Simulation summary

Sn4Ge7Si [P3m1]
functional: hybrid DFT (HSE06)
cell volume (Z = 1): 318.4 Å³
volume per atom: 26.53 Å³

tetragonal PbTiO3 [P4mm]
functional: DFT-PBE
cell volume: 69.96 Å³
number of atoms in the cell: 5

Sr2CaSnSe4 [Cm]
functional: DFT (r2SCAN)
cell volume: 937.0 Å³
number of atoms in the cell: 32
volume per atom: 29.28 Å³

Ni4AuGa [C2/m]
functional: DFT (r2SCAN)
cell volume: 145.3 Å³
number of atoms in the cell: 12

cubic Ca3AsN
functional: r2SCANh
cell volume (Z = 1): 106.4 Å³
volume per atom: 21.28 Å³

SnGe2O6 [P-31m]
functional: SevenNet-l3i5 (machine-learned potential)
cell volume (9 atoms): 95.08 Å³

ordered Ti3Al0.5Ga0.5N [Amm2]
functional: DFT-PBEsol
cell volume: 268.4 Å³
number of atoms in the cell: 20
volume per atom: 13.42 Å³

double perovskite Sr2CrOsO6 [R-3]
functional: r2SCAN+U
cell volume (hexagonal axes, 30 atoms): 357.0 Å³
volume per atom: 11.90 Å³

TlAg2AsS4 [I222]
functional: r2SCAN+rVV10
cell volume: 368.6 Å³
number of formula units Z: 2

magnesium indate [P2_1/m]
functional: DFT-PBEsol
cell volume (14 atoms): 187.5 Å³
volume per atom: 13.39 Å³

Al6P3As2Sb [P3m1]
functional: DFT (LDA)
cell volume (12 atoms): 265.1 Å³
volume per atom: 22.09 Å³

mercuric sulfide [C2]
functional: PET-OMat-S+D3(BJ) (machine-learned potential)
cell volume: 284.3 Å³
number of atoms in the cell: 12
volume per atom: 23.69 Å³

La3ScGe3 [Cc]
functional: DFT (r2SCAN)
cell volume: 3781 Å³
number of atoms in the cell: 140

InBi2Te4 [Pbam]
functional: DFT (r2SCAN)
remark: doubtful: it relaxed to a cell whose proportions differ from the given one's by over 8%
cell volume: 495.8 Å³
number of formula units Z: 2
volume per atom: 35.42 Å³

Au2CdSnSe4 [I-42m]
functional: DFT (r2SCAN)
cell volume: 442.3 Å³
number of formula units Z: 2
volume per atom: 27.64 Å³

beryllium dichloride [I-42d]
functional: WC
cell volume: 251.5 Å³
number of atoms in the cell: 12

Mg2Al2S5 [C2/m]
functional: rev-vdW-DF2
cell volume: 358.5 Å³
number of atoms in the cell: 18

ordered Sc0.2In0.6Ga0.2N [Imm2]
functional: DFT (r2SCAN)
cell volume: 289.2 Å³
number of atoms in the cell: 20

TiMo [Cmmm]
functional: DFT-PBEsol
cell volume: 61.52 Å³
number of formula units Z: 2

Cs2Li2Cd2Te3Se [C2]
functional: PET-OMAD-S (machine-learned potential)
cell volume: 626.6 Å³
number of formula units Z: 2

Ga2TeSe [P-6m2]
functional: PBE+D3(BJ)
cell volume: 217.5 Å³
number of formula units Z: 2

TaMoN2 [P-3m1]
functional: PET-OMAD-S (machine-learned potential)
cell volume (4 atoms): 40.84 Å³
volume per atom: 10.21 Å³

Ta2Nb4As3Bi3 [Cm]
functional: PET-OMAD-S (machine-learned potential)
cell volume (24 atoms): 475.1 Å³
volume per atom: 19.79 Å³

Na2Ni3NbO8 [R-3m]
functional: PBE+U
cell volume (hexagonal axes, 42 atoms): 504.4 Å³
volume per atom: 12.01 Å³

BaZrP2O8 [P-3m1]
functional: hybrid DFT (HSE06)
cell volume (Z = 1): 183.1 Å³

Al5GaNP3As2 [Pm]
functional: SOGGA11
cell volume: 229.5 Å³
number of formula units Z: 1

Cr3Al2Ga2 [Cmmm]
functional: DFT-PBEsol
cell volume (14 atoms): 190.1 Å³

In2Bi2Te5 [P-3m1]
functional: DFT (LDA)
cell volume (Z = 1): 273.7 Å³
volume per atom: 30.41 Å³

Y2PtSn4 [Amm2]
functional: DFT (r2SCAN)
cell volume (Z = 2): 351.1 Å³

WNi4 [I4/mmm]
functional: DFT (r2SCAN)
cell volume: 116.5 Å³
number of formula units Z: 2

HgSeS [P2_13]
functional: r2SCAN+rVV10
cell volume (Z = 4): 283.4 Å³

Yb4Bi3 [I-43d]
functional: r2SCAN+rVV10
cell volume (Z = 4): 838.3 Å³